Simulation summary

r2SCAN gives Ga$_{5}$ZnIr$_{6}$ in Immm a net magnetic moment μ of 0.0 μB per atom.

r2SCAN gives Co$_{11}$Lu$_{3}$B$_{4}$ in P6/mmm a net magnetic moment μ of 0.6 μB per atom.

r2SCAN predicts that InBi$_{2}$CaO$_{6}$ in R3 has a net magnetic moment μ of 0.1 μB per atom.

r²SCAN+U+rVV10 gives VTlRbCl$_{4}$ in I4mm a net magnetic moment μ of 0.0 μB per atom.

r²SCAN+rVV10 gives PtLiH$_{2}$F$_{8}$ in P$\bar{1}$ a net magnetic moment μ of 0.1 μB per atom.

r2SCAN gives IrCo$_{3}$Zr$_{2}$ in R$\bar{3}$m a net magnetic moment μ of 0.7 μB per atom.

r²SCAN+U gives BaFe2(PO4)2 in P1 a net magnetic moment μ of 0.0 μB per atom.

r2SCAN gives AgTi$_{3}$N in Pm$\bar{3}$m a net magnetic moment μ of 0.0 μB per atom.

r2SCAN gives Mo$_{6}$SnSe$_{8}$ in R$\bar{3}$ a net magnetic moment μ of 0.0 μB per atom.

vdW-DF3-opt2 predicts that D03-ordered triiron aluminide has a net magnetic moment μ of 1.5 μB per atom. Experiment gives it a saturation moment per atom of 1.3 μB.

vdW-DF3-opt2 predicts that spinel MnCr2S4 in Fd-3m has a net magnetic moment μ of 0.1 μB per atom. Measurements on it find a saturation moment per atom of 0.181 μB (spinel, 4.2 K, at 10 kOe).

r2SCAN gives Sn$_{3}$CuNb$_{5}$ in P6$_{3}$/mcm a net magnetic moment μ of 0.0 μB per atom.

r2SCAN predicts that Fe$_{3}$Zr$_{2}$Ge in P6$_{3}$/mmc has a net magnetic moment μ of 0.8 μB per atom.

r²SCAN+D4 predicts that Bi$_{2}$Zn$_{3}$LaSb in R3m has a net magnetic moment μ of 0.0 μB per atom.

HSE06 gives AuAg$_{2}$MnS$_{4}$ in I$\bar{4}$2m a net magnetic moment μ of 0.3 μB per atom.

r²SCAN+rVV10 predicts that BaSeS$_{2}$ in P$\bar{4}$2$_{1}$m has a net magnetic moment μ of 0.0 μB per atom.

r²SCAN+rVV10 predicts that Rb2Ag2US4 in C2/m has a net magnetic moment μ of 0.2 μB per atom.

HSE06 predicts that MnMgSe$_{2}$ in P4/mmm (superlattice with 3/3 periodicity) (remark: not the ground state) has a net magnetic moment μ of 1.2 μB per atom.

r²SCAN+rVV10 predicts that La$_{3}$AsPO in P2$_{1}$/m has a net magnetic moment μ of 0.0 μB per atom.

r2SCAN gives La4RuCI2 in P-3m1 a net magnetic moment μ of 0.0 μB per atom.

HSE06 predicts that ilmenite-type MnZnO$_{3}$ has a net magnetic moment μ of 0.6 μB per atom.

r2SCAN predicts that ZnCo$_{5}$Hf$_{4}$ in P4/mmm has a net magnetic moment μ of 0.3 μB per atom.

r²SCAN+rVV10 predicts that Y2Cr2S5 in P21 has a net magnetic moment μ of 0.0 μB per atom.

HSEsol gives AgCo$_{7}$Ta$_{4}$ in R$\bar{3}$m (ε_[1$\bar{1}$00] = -2%, uniaxial) a net magnetic moment μ of 1.3 μB per atom.

r2SCAN predicts that Y2Ti3B2 in P2/c has a net magnetic moment μ of 0.0 μB per atom.

r2SCAN predicts that GaZnON in Pmc2$_{1}$ has a net magnetic moment μ of 0.0 μB per atom.

r2SCAN gives Ti5Ru in P4/mmm a net magnetic moment μ of 0.0 μB per atom.

r²SCAN+rVV10 predicts that Bi$_{2}$Li$_{2}$RbSbTe$_{3}$Se$_{3}$ in C2/m has a net magnetic moment μ of 0.0 μB per atom.

r2SCAN gives FeTl12 in Im-3 a net magnetic moment μ of 0.2 μB per atom.

r²SCAN+rVV10 gives Ga$_{5}$Sb$_{3}$S$_{3}$ in Pmm2 a net magnetic moment μ of 0.0 μB per atom.

WC gives Ni$_{4}$PtFe$_{2}$Mn in P4/mmm a net magnetic moment μ of 1.4 μB per atom.

r2SCAN predicts that CoLuPO in P4/nmm has a net magnetic moment μ of 0.1 μB per atom.